formula, space group, theory, volume [Å³/atom]
ScHfAu₄Si₂, "Amm2, #38", DFT (PBEsol), 17.1
ZrCuIn, "P6₃mc, #186", DFT (r2SCAN), 19.0
Fe₂Pt₂CuNi₂, "C2/m, #12", PET-OMat-S (machine-learned potential), 12.3
MgNiZn₄, "Pmma, #51", DFT (r2SCAN), 14.3